First-principles data

| Crystal | Symmetry | System | Functional | Remark | Result |
|---|---|---|---|---|---|
| LiInGa$_2$ | No. 123 | - | PBEsol with the coupling to phonons | - | Sommerfeld constant γ 6.14 mJ/(mol K²) |
| BeSnAsP | No. 9 | - | DFT-HSE06 | - | hole Fermi surface complexity factor (HSE06) 1.2; smallest principal hole effective mass (HSE06) 0.15 m0; m$_h$* in the heaviest direction (HSE06) 0.80 m0; smallest HSE06 direct gap between the top two valence bands near the band edge 0.09 eV; assured N$_v$*K* for holes (HSE06) 1.2; assured DOS mass m$_d$* for holes from HSE06 0.34 m0 |
| ScZn$_{11}$ | No. 141 | - | DFT-r2SCAN | - | bulk elastic modulus 97 GPa |
| La$_2$Rh$_2$Ag | No. 10 | -2.4% isotropic strain within the (001) plane | DFT-r2SCAN | - | theoretical band gap 0.00 eV |
| holmium oxysulfide | No. 164 | - | DFT-r2SCAN | - | average LO phonon energy 58 meV |
| TaMo$_2$Si$_3$C$_6$ | No. 156 | - | DFT-HSE06 | - | density of states N(E) averaged over approximately E$_F$ ± 0.4 eV 0.204 states/eV per atom |
| Mn$_3$Sn$_2$ | No. 166 | - | DFT-r2SCAN | - | electronic density of states N(E$_F$) with SO coupling 0.67 per eV per atom |
| amorphous Ge$_{29}$Si$_{18}$Se$_{53}$ | - | - | r2SCAN+rVV10 | a learned potential made the glass | dens. 4.06 g/cc |